Computed values

At the PET-OMAD-S (machine-learned potential) level, a neutral gallium antisite on the aluminum site (Ga_Al) (site 3 of 3) in GaAl5As6 (space group Pmm2, no. 25) (24-atom cell, from the pure elements) shows an E_f of 0.2 eV.
According to DFT-r2SCAN, a neutral holmium vacancy (V_Ho) in HoFe4Al8 (space group I4/mmm, no. 139) (Ho-rich) has an E_f of 3.4 eV.
According to MS0, a neutral native lanthanum interstitial (La_i) in LaTiO3 (lanthanum titanium trioxide) (space group P-1, no. 2) (30-atom cell, from the pure elements) (remark: doubtful: it includes the strain energy of another functional's geometry) has an E_f of 1.3 eV.
According to DFT-r2SCAN, a neutral germanium vacancy (V_Ge) in ScGeTaO6 (space group P4_2nm, no. 102) (Ge-rich) has an E_f of 10.4 eV.